First-principles data

We ran r2SCAN meta-GGA on WCo3 in I4/mmm and found that its volume of the unit cell (8 atoms) is 92.08 Å³ and its volume per atom is 11.51 Å³. We ran r2SCAN meta-GGA on Sc7Ti3B12N3Cl in P3m1, No. 156 and found that its volume of the conventional unit cell (26 atoms) is 268.6 Å³. When Sr2ZrPd3Sb4 in P-4m2, No. 115 is calculated with optPBE-vdW, the unit cell volume is 252.8 Å³ and the number of formula units Z is 1. We ran PET-MAD-S 1.6 (machine-learned potential) on AuCu2AsSe4 in P-42m, No. 111 and found that its conventional cell volume is 183.0 Å³, its number of formula units Z is 1 and its volume per atom is 22.87 Å³. We ran vdW-DF2 on La2MnO4 in I4/mmm, No. 139 (remark: not the ground state) and found that its cell volume is 223.3 Å³ and its number of formula units Z is 2. When Mg2Pb2P3As in C2, No. 5 is calculated with PET-MAD-S 1.6 (machine-learned potential), the volume of the unit cell is 435.8 Å³ and the number of atoms in the cell is 16. We ran HSE06 hybrid DFT on PbTh3O8 in P4/nbm and found that its conventional cell volume (24 atoms) is 343.9 Å³ and its volume per atom is 14.33 Å³. We ran r²SCAN+U on SrNiHf2O6 in I4/mmm, No. 139 and found that its conventional cell volume is 552.0 Å³ and its number of formula units Z is 4. When Co2PtNi9 in P-3m1 is calculated with HSE06 hybrid DFT, the cell volume V is 142.6 Å³ and the number of formula units Z is 1. When ErYZnCd in F-43m is calculated with DFT (PBEsol), the unit cell volume (16 atoms) is 377.4 Å³. We ran DFT (PBEsol) on MgNb5O12 in C2, No. 5 and found that its volume of the conventional unit cell (Z = 2) is 573.7 Å³. When Sb2Sc2Se3Te3 in Cm, No. 8 is calculated with HSE06+D3, the unit cell volume is 552.6 Å³, the number of formula units Z is 2 and the volume per atom is 27.63 Å³. When CuPt-ordered GaInSb2 is calculated with DFT (PBEsol), the cell volume (hexagonal axes, 12 atoms) is 376.7 Å³ and the volume per atom is 31.39 Å³. When SbAs3O6 in P4_332, No. 212 is calculated with r²SCAN+rVV10, the conventional cell volume is 1305 Å³ and the number of formula units Z is 8. We ran r2SCAN meta-GGA on NbMo2Si3C6 in P3m1, No. 156 and found that its unit cell volume (12 atoms) is 141.2 Å³. When tetragonal TlF in P4/nmm is calculated with HSE06 hybrid DFT, the volume of the unit cell (4 atoms) is 96.52 Å³ and the volume per atom is 24.13 Å³. We ran vdW-DF2 on C7H8N2O2 in P-1, No. 2 and found that its conventional cell volume is 369.3 Å³ and its number of formula units Z is 2. When Ni4Ag3In3 in P2/m, No. 10 is calculated with MACE-MPA-0 (machine-learned potential), the cell volume V is 173.8 Å³, the number of atoms in the cell is 10 and the volume per atom is 17.38 Å³. We ran r²SCAN+rVV10 on 4H-Ge and found that its conventional cell volume (8 atoms) is 180.6 Å³ and its volume per atom is 22.57 Å³. When Rb2CuAuF6 in I4/mmm is calculated with r2SCAN meta-GGA, the unit-cell volume (Z = 2) is 322.8 Å³. When Hf2ZrSnS8 in I-42m, No. 121 is calculated with DFT (PBE), the conventional cell volume (Z = 2) is 504.5 Å³. We ran r²SCAN+rVV10 on AsTeCl in P6_3mc, No. 186 and found that its volume of the unit cell is 161.9 Å³, its number of formula units Z is 2 and its volume per atom is 26.98 Å³. We ran r2SCAN meta-GGA on Hf2Cr3Si in R-3m, No. 166 and found that its volume of the conventional unit cell (hexagonal axes, 18 atoms) is 267.5 Å³. When Ag12SnSb3 in Fmm2, No. 42 is calculated with PET-OMat-S (machine-learned potential), the volume of the unit cell (64 atoms) is 1261 Å³. When Yb2O2S in P-3m1, No. 164 is calculated with r2SCAN meta-GGA, the volume of the unit cell is 77.85 Å³ and the number of atoms in the cell is 5. We ran AM05 on Sr2NiPt3Si4 in P-4m2, No. 115 and found that its unit-cell volume is 175.3 Å³, its number of formula units Z is 1 and its volume per atom is 17.53 Å³. We ran r²SCAN+rVV10 on Ca3PtN4 in Immm, No. 71 and found that its unit-cell volume is 206.7 Å³ and its number of formula units Z is 2. We ran DFT (PBEsol) on Ta2NbPO10 in Cm and found that its unit cell volume is 321.2 Å³, its number of atoms in the cell is 28 and its volume per atom is 11.47 Å³. We ran CHGNet 0.3.0 (machine-learned potential) on pyrite PdSe2 and found that its unit cell volume is 242.0 Å³ and its number of formula units Z is 4. When MgNiRuGe in F-43m, No. 216 is calculated with r2SCAN meta-GGA, the cell volume V is 210.2 Å³ and the number of formula units Z is 4. When Ta4C2SbAs in P-6m2 is calculated with r2SCAN meta-GGA, the cell volume V is 119.8 Å³, the number of formula units Z is 1 and the volume per atom is 14.97 Å³. When SnSi2Ge in Cm, No. 8 is calculated with DFT (PBE), the unit cell volume (16 atoms) is 398.3 Å³.